Calculated properties

monoclinic C$_{15}$H$_{11}$N$_{3}$O$_{3}$ [Cc, no. 9] by r2SCAN+rVV10 => energy above the hull (EAH) 355 meV/atom, E$_{coh}$ per atom 5.18 eV per atom, mass per unit volume 1.52 g/cc